DFT results

## Cs5ReO6 [C2/m]
r2SCAN results
calculated energy gap: 2.71 eV

## AuAg3O2 [R-3m]
r2SCAN results
calculated energy gap: 0.67 eV

## ZrBrCl [R3m], two-dimensional crystal, 1 layer
N12-SX results
calculated energy gap: 1.50 eV

## NiSr3O4 [Pm-3m]
PBEsol+U results
remark: not the ground state
calculated energy gap: 0.80 eV

## SrKCl3 [R-3]
HSE06 results
calculated energy gap: 6.73 eV

## GdI2Br [C2/m]
HSE06 results
calculated energy gap: 3.64 eV

## RhIrMn3Se8 [Cm], at 4 GPa
HSE12s results
remark: not the ground state
calculated energy gap: 0.00 eV

## indium(I) tetraiodoindate(III) [Pnna]
HSEsol results
calculated energy gap: 2.30 eV